DFT results

AM05 gives In2TeS [#123] a unit cell volume of 105.3 Å³ and a number of atoms in the cell of 4.